Within DFT-r2SCAN, PuNi5 in P6/mmm is found to have an electrons per atom (filled shells, Pu 6d) of 3.0, a band centre from the Fermi level (filled shells, Pu 6d) of -3.27 eV, an electrons per atom (filled shells, Pu 5f) of 5.3, a band centre from the Fermi level (filled shells, Pu 5f) of -1.21 eV, an electrons per atom (filled shells, Ni 3d) of 8.8 and a band centre from the Fermi level (filled shells, Ni 3d) of -2.14 eV. Within r2SCAN with HSE06 band edges, substitutional potassium on the barium site in tetragonal BaLa2PdO5 in No. 127 (at the defect's most favorable μ limit) (remark: further charges may be stable) is found to have a formation energy with Fermi level at valence band top (charge +1) of 1.27 eV and a formation energy with Fermi level at valence band top (charge -1) of 1.43 eV. Within DFT-HSE06, trigonal NaRhTe2 in No. 164 is found to have a computed smallest direct gap of 1.136 eV. Within DFT-r2SCAN, trigonal Cs2PtF6 in No. 164 (at 300 kelvin) is found to have a lattice thermal conductivity within one 100 nm grain (a) of 0.87 W/(m K), a lattice thermal conductivity within one 100 nm grain (b) of 0.87 W/(m K) and a lattice thermal conductivity within one 100 nm grain (c) of 0.62 W/(m K). Within DFT-r2SCAN, monoclinic Au2ZnBi in No. 11 is found to have an elastic constant (C11) of 128 GPa, an elastic constant (C12) of 90.9 GPa, an elastic constant (C13) of 72.4 GPa, an elastic constant (C22) of 132 GPa, an elastic constant (C23) of 70.4 GPa and an elastic constant (C33) of 103 GPa. Within DFT-r2SCAN, LuSi on top of Si (001), with Ga segregation is found to have an interface energy of 1.06 J/m². Within r2SCAN+rVV10, a-As5S44Se51 (remark: a learned potential made the glass; its conductivities tend to be high) is found to have a Cahill-Pohl minimum thermal conductivity at 300 K of 0.25 W/(m K), a Cahill-Pohl minimum thermal conductivity at high temperature of 0.25 W/(m K), a longitudinal speed of sound of 2.11 km/s and a transverse speed of sound of 1.10 km/s. hexagonal Mn3SbTe3 in No. 176 was studied in r2SCAN+rVV10, where its largest spin moment within a sphere equals 3.95 μB.